bismuth ferrite (BiFeO3) in R-3, no. 148
functional: r2SCAN+U+rVV10
total magnetic moment: 0.00 μB/formula unit

Sr3Ni4Cu2P6 in Immm
functional: DFT-r2SCAN
magnetic moment: 0.00 μB/formula unit

Ac2 Mg1 O4 in I4/mmm, no. 139
functional: DFT-HSE06
total magnetic moment: 0.00 μB/formula unit

Co1 Mg1 Te3 in P2_1, no. 4
functional: r2SCAN+rVV10
remark: the magnetic order is undecided
magnetic moment per formula unit: 1.0 μB

Mg1 N2 Ti1 in R-3m, no. 166
functional: DFT-PBE
magnetic moment: 0.00 μB/formula unit

Mo1 Se2 Te6 V3 in P3m1, no. 156
functional: rVV10
remark: another spin order may be lower
total magnetic moment: 3.00 μB/formula unit

Al3 V2 in P4/m, no. 83
functional: DFT-r2SCAN
total spin moment per formula unit: 0.00 μB

As1 Dy1 O1 Zn1 in P4/nmm, no. 129
functional: DFT-r2SCAN
remark: 4f moments left out
M_tot per f.u.: 0.00 μ_B

CrFeRh14 in P4/mmm
functional: DFT-r2SCAN
net magnetic moment: 0.79 μB/formula unit

As7 Dy2 Rh12 in P-3, no. 147
functional: DFT-r2SCAN
remark: 4f moments left out
magnetic moment: 0.00 μB per formula unit

LiAg2SO4 in I4/mmm
functional: r2SCAN+D4
M_tot per f.u.: 0.00 μ_B

B3 Cd2 Ir4 in Pmm2, no. 25
functional: r2SCAN+rVV10
magnetic moment: 0.00 μB/formula unit

Ba3 Cu3 O12 Sc4 in I4/mcm, no. 140
functional: r2SCAN+U
remark: the magnetic order is undecided
magnetic moment: 3.00 μB per formula unit

K2 O6 Ru1 Ta1 in Fm-3m, no. 225
functional: DFT-PBEsol
remark: not the ground state
total magnetic moment per formula unit: 1.33 μB

Cl3 Fe1 K1 in C2/m, no. 12
functional: DFT (LDA)
remark: other calculations of this phase find no net moment
net magnetic moment: 4.0 μB per formula unit

H6 Ir1 K2 Li1 in Fm-3m, no. 225
functional: DFT-r2SCAN
total magnetic moment: 0.00 μB per formula unit

Ga1 Ge2 La1 Ni1 in I4mm, no. 107
functional: DFT-r2SCAN
magnetic moment: 0.00 μB per formula unit

Cl4 Cr4 O1 S3 in Pmm2, no. 25
functional: DFT-r2SCAN
remark: another spin order may be lower
magnetic moment: 12.00 μB per formula unit

Ge1 In24 O72 Si23 in P312, no. 149
functional: DFT-r2SCAN
total magnetic moment per formula unit: 0.00 μB

N4 Ni1 V5 in P-6m2, no. 187
functional: DFT-PBE
magnetic moment per formula unit: 0.93 μB

Hf2 Mo1 O6 in C2/m, no. 12
functional: vdW-DF-C09
remark: another spin order may be lower
total spin moment: 2.00 μB/formula unit

Ba1 P2 in P2_1/m, no. 11
functional: DFT-r2SCAN
net moment per formula unit: 0.00 μB

half-Heusler MgCuBi in F-43m
functional: DFT-r2SCAN
net moment: 0.00 μB/formula unit

C10H6Cl6CoN2 in P-4b2, no. 117
functional: r2SCAN+rVV10
total spin moment: 0.00 μB/formula unit